First-principles data

LaMn2O5 [Pbam, orthorhombic], at 300 K; r2SCAN+U; 50% thermal conductivity accumulation frequency at 100 nm grain size 84 1/cm; 90% thermal conductivity accumulation frequency at 100 nm grain size 252 1/cm
Cr3W(PO4)6 [P1]; r2SCAN+U; ΔE_hull 28 meV per atom; density 3.52 g/cm³
Pt5GeSi [P4/mmm, tetragonal]; r2SCAN; electronic DOS at the Fermi energy 0.12 per eV per atom
Rb8HBr3Cl4 [R-3m, rhombohedral]; r2SCAN+rVV10; zz component of the H electric-field-gradient tensor in its principal axis system 0.005 ×10²¹ V/m²; electric field gradient asymmetry η at the hydrogen nucleus 0.00; magnitude of the H quadrupole coupling constant 0.0004 MHz; highest nuclear quadrupole resonance frequency of hydrogen 0.0003 MHz; zz component of the Br electric-field-gradient tensor in its principal axis system -0.86 ×10²¹ V/m²; electric field gradient asymmetry η at the bromine nucleus 0.05
C4H8ClLiO2 [P212121, orthorhombic]; r2SCAN+rVV10; magnitude of the Cl quadrupole coupling constant 4.45 MHz; highest nuclear quadrupole resonance frequency of chlorine 2.45 MHz
CsNa2WBr8 [P-1, triclinic]; HSE06; computed direct band gap 1.29 eV
AgBO2 [C2/c, monoclinic]; r2SCAN+rVV10 and r2SCAN; Fröhlich coupling constant α for electrons 2.23; electron polaron binding energy Ep 112 meV; e⁻ polaron eff. mass 1.1 m_0; Fröhlich α (holes) 3.59; polaron binding energy Ep (holes) 185 meV; hole polaron effective mass 4.6 m_0
cubic perovskite CsHgF3, (100) slab, terminated by half a layer of CsF, with HgF2 beneath; r2SCAN; Cs surface-atom displacement along the outward normal, referenced to the slab center -0.19 Å; F surface-atom displacement along the outward normal, referenced to the slab center -0.15 Å
MgMnCuPt [F-43m, cubic]; LDA (remark: not the ground state); computed E_gap 0.00 eV
CdAsP [I212121, orthorhombic], P vacancy, in the growth that favours it most; r2SCAN with HSE06 band edges (remark: further charges may be stable); formation energy (charge +3, Fermi level at VBM) 1.48 eV; formation energy (charge +2, Fermi level at VBM) 0.92 eV; formation energy (charge +1, Fermi level at VBM) 0.54 eV; formation energy (charge -1, Fermi level at VBM) 2.68 eV
Mn6Zn7 [R-3m]; PBEsol (remark: not the ground state; doubtful: two programs disagree under PBEsol); magnetic moment per atom 0.83 μB per atom
Zr2VCrGe2 [Immm, orthorhombic]; rev-vdW-DF2 (remark: doubtful); magnetic moment per atom 0.06 μB per atom
SrCuScTe2Se [Cmcm, orthorhombic]; r2SCAN+rVV10; mean atoms-in-molecules (AIM) basin volume for Sr 19.5 Å^3; mean atoms-in-molecules (AIM) basin volume for Cu 14.7 Å^3; mean atoms-in-molecules (AIM) basin volume for Sc 11.5 Å^3; mean atoms-in-molecules (AIM) basin volume for Te 39.0 Å^3; mean atoms-in-molecules (AIM) basin volume for Se 29.6 Å^3
Hf2CuAl3 [Cm, monoclinic]; r2SCAN; mean atoms-in-molecules (AIM) basin volume for Hf 16.1 Å^3; mean atoms-in-molecules (AIM) basin volume for Cu 20.4 Å^3; mean atoms-in-molecules (AIM) basin volume for Al 16.1 Å^3
Mg3Se2Te [Cc, monoclinic], substitutional P impurity at the Se site (site 1 of 2), 1 in 16; HSE06; computed largest spacing between adjacent energy levels near the Fermi level 1.941 eV; computed electronic gap between occupied and empty levels 1.056 eV; M_tot per cell 1 μB; highest spin moment of any atom 0.476 μB
SrCaZnSbAs [Cmc21, orthorhombic]; r2SCAN+rVV10; heat of formation -1.04 eV per atom
Cu3VO4 [I-42m]; r2SCAN + SOC (remark: The undoped crystal's own electrons and holes change the coefficient by 10 μV/K or more up to 10²⁰ per cm³ at 600 K and up to 10²⁰ at 900 K, and the second set's often at heavier doping and lower temperature too. Those values, of which some even have their sign reversed, hang on the gap, and on giving electrons and holes the same relaxation time. r2SCAN usually makes a gap too narrow. HSE06 gives these bands a gap of 1.79 eV); intrinsic a-axis thermopower at 300 K -432 uV/K; intrinsic a-axis thermopower at 600 K -272 uV/K; intrinsic a-axis thermopower at 900 K -218 uV/K; thermopower S (undoped, c direction, 300 K) -389 uV/K; thermopower S (undoped, c direction, 600 K) -247 uV/K; thermopower S (undoped, c direction, 900 K) -196 uV/K
In2AlP2As [I4/mmm]; N12-SX; N(E) within ~0.2 eV of EF 0.335 states/eV per atom
RhVO4 [I41md]; r2SCAN; heat of formation -1.83 eV per atom
ScInGaN3 [P3m1, trigonal]; PBEsol; minimum optical phonon frequency ω_min at the Γ point (imaginary modes negative) 110.2 1/cm; direction-averaged optical dielectric constant 9.442; average lattice thermal conductivity at 300 K 6.068 W m⁻¹ K⁻¹; κph(300 K) perpendicular to the c axis 6.307 W m⁻¹ K⁻¹; c-axis lattice thermal conductivity at 300 K 5.590 W m⁻¹ K⁻¹; directionally averaged lattice thermal conductivity at 300 K without isotope scattering 6.079 W m⁻¹ K⁻¹
NiCr15O24 [R3]; HSE06; computed single-spin-channel band gap 4.54 eV
fcc Pt, Ru in dilute solid solution; r2SCAN (remark: it replaces Pt); enthalpy of solution from the pure element -0.03 eV; ΔH_sol at saturation 0.05 eV; relaxation volume ΔV_rel -0.8 Å³ per solute atom; magnetic moment m of the solute 1.6 μB; maximum binding energy between the solute and a neighbouring vacancy -0.09 eV
Ca2Pt4InSb3 [P-4m2]; r2SCAN; ρ × λ (worst axis) 18.3 ×10⁻¹⁶ Ω m²
Ca3SiO [Imma, orthorhombic]; r2SCAN + SOC (remark: The undoped crystal's own electrons and holes change the coefficient by 10 μV/K or more up to 10¹⁸ per cm³ at 600 K and up to 10¹⁹ at 900 K, and the second set's often at heavier doping and lower temperature too. Those values hang on the gap, and on giving electrons and holes the same relaxation time. r2SCAN usually makes a gap too narrow. HSE06 gives these bands a gap of 0.58 eV); intrinsic electrical conductivity divided by the relaxation time at 300 K 0.0048 ×10¹⁸ per Ω m s; intrinsic electrical conductivity divided by the relaxation time at 600 K 0.27 ×10¹⁸ per Ω m s; intrinsic electrical conductivity divided by the relaxation time at 900 K 1.3 ×10¹⁸ per Ω m s
Co5As2 [P63cm]; r2SCAN; maximum magnetic moment on an individual atom 1.52 μB; magnetization 0.79 T; abs(P(EF)) 44 %; min(E_non-FM) − EFM 22 meV per magnetic atom
Nb2PtNi [P21/m, monoclinic]; PET-OMat-S (machine-learned potential); Voigt–Reuss–Hill shear modulus 75.67 GPa; E_VRH 201.1 GPa; νH 0.329; isotropic aggregate VP 5.034 km s⁻¹; transverse elastic wave velocity in the polycrystal 2.543 km s⁻¹; elastic Debye temperature θD 339.7 K
LaGaOS2 [Pbcm, orthorhombic], substitutional F impurity at the O site, in the growth that favours it most; r2SCAN with HSE06 band edges; formation energy (charge -1, Fermi level at VBM) 4.64 eV
CaHfAg2Sb4 [P4mm]; PBEsol; N(E) within ~0.4 eV of EF 0.381 states/eV per atom
orthorhombic GdMnO3, at 300 K; r2SCAN+U; size of cubic forces relative to harmonic forces in per cent for classical thermal motion 15; percent of heat-carrying phonon scattering due to four-phonon processes 6; coherence contribution to lattice thermal conductivity in percent 7
brownmillerite Sr2MnGaO5; r2SCAN+U and HSE06 (remark: signs depend on the cell's orientation); piezoelectric modulus d15 6.5 pC/N; piezoelectric modulus d24 0.7 pC/N; piezoelectric modulus d31 4.8 pC/N; piezoelectric modulus d32 -0.9 pC/N; piezoelectric modulus d33 -4.3 pC/N
C20H14N2O8 [P-1]; r2SCAN+rVV10; distance between the nearest hydrogen and oxygen atoms 1.03 Å; distance between the nearest hydrogen and nitrogen atoms 1.06 Å; distance between the nearest carbon and hydrogen atoms 1.08 Å; distance between the nearest carbon and oxygen atoms 1.22 Å; first-neighbor distance r(C–C) 1.35 Å
cubic BaS (100)/zircon-type GdVO4 (110) junction; r2SCAN+rVV10; work of separation 0.499 J/m2; shortest distance across the interface 2.71 Å; interface dipole potential step ΔV -0.910 eV